DFT results

r2SCAN+rVV10 with HSE06 band edges gives a film of I4/mcm Pt<sub>3</sub>Ge(101) on P-3m1 MgO<sub>2</sub>H<sub>2</sub>(0001) (remark: this method failed a lab check: a barrier's change between two metals on one substrate) an electron injection barrier of 5.46 eV and a hole injection barrier of 1.09 eV.